First-principles data

When Pb vacancy in Pb3ZrTi2O9 (Pmm2) (site 2g at 0 0.33 0.0, in the growth that favours it most) is calculated with r2SCAN with HSE06 band edges (remark: further charges may be stable), the formation energy ΔE$_f$ with the Fermi level at the center of the bandgap is 0.14 eV. We ran r2SCAN with HSE06 band edges on Li on Zn's site in Ba2ZnSi2O7 (C2/c) (in the growth that favours it most) (remark: further charges may be stable) and found that its formation energy ΔE$_f$ with the Fermi level at the center of the bandgap is -0.06 eV.